Q: What does r2SCAN give for K$_{2}$CaV$_{2}$O$_{7}$ [No. 2]?
A: The pressure coefficient of the band gap dE_g/dP is -45.0 meV/GPa, the calculated dE_g/d ln V is 1.42 eV, the calculated volume deformation potential of the minimum direct band gap is 0.98 eV and the bulk modulus B is 31.6 GPa.

Q: What does r2SCAN give for Nb$_{2}$PdIn [No. 51]?
A: The Im ε$_{inter}$ at ħω = 0.5 eV is 84, the Im ε$_{inter}$ at ħω = 0.75 eV is 61, the Im ε$_{inter}$ at ħω = 1 eV is 46, the Im ε$_{inter}$ at ħω = 1.25 eV is 33, the Im ε$_{inter}$ at ħω = 1.5 eV is 26 and the Im ε$_{inter}$ at ħω = 2 eV is 21.

Task: estimate the r2SCAN+rVV10 result for Pm-3m MgAu(110) on Fm-3m MgO(100), fit 2 (remark: this method failed a lab check: work of separation).
Answer: work of interfacial separation 0.612 J/m2

Task: estimate the HSE06+BSE result for CaZrHf$_{2}$O$_{7}$ [No. 5].
Answer: E$_{B}$ of the lowest-lying direct exciton 0.969 eV, lowest optically allowed excitonic transition energy 5.427 eV and index of refraction n at a wavelength of 589 nm accounting for electron-hole attraction 2.014

Q: What does r2SCAN+U give for GaSnMoO$_{6}$ [No. 102]?
A: The pressure coefficient of the band gap dE_g/dP is 2.9 meV/GPa, the calculated dE_g/d ln V is -0.65 eV, the calculated volume deformation potential of the minimum direct band gap is -0.59 eV, the logarithmic volume derivative of the magnetic moment is 0.57 and the bulk modulus B is 225 GPa.

Q: What does Boltzmann equation in the hybrid HSE06 give for alpha-Na$_{2}$MoO$_{4}$?
A: The ratio of coherences' conductivity κ$_{C}$ to total lattice thermal conductivity at 300 K (Boltzmann equation, HSE06) is 16.18 %, the ratio of maximum to minimum directional lattice thermal conductivity at 300 K from the Boltzmann transport equation with HSE06 is 1.00, the smallest eigenvalue of the HSE06 κ$_{l}$ tensor at 300 K is 1.99 W m⁻¹ K⁻¹, the mean relative phonon linewidth at 300 K (BTE, HSE06) is 3.82 % and the average κ$_{L}$ at 300 K (HSE06, BTE) is 1.99 W m⁻¹ K⁻¹.

Q: What does r2SCAN+rVV10 and r2SCAN give for Ag$_{2}$SiTe$_{3}$ [No. 36]?
A: The maximum squared thickness-shear coupling factor is 0.2 %, the maximum effective transverse piezoelectric coefficient e$_{31}$,f is 0.09 C m⁻² and the maximum thin-film energy harvesting figure of merit is 0.1 GPa.

Q: What does HSE06 give for YBi3O4Se2 [Amm2] (+0.5% biaxial strain in the (001) plane)?
A: The calculated E$_{g}$ (direct) is 2.564 eV.